Calculated properties

monoclinic CsCrP2Se4S3 (C2, No. 5) / r²SCAN+rVV10 / unit cell volume: 584.5 Å³ / number of atoms in the cell: 22 / volume per atom: 26.57 Å³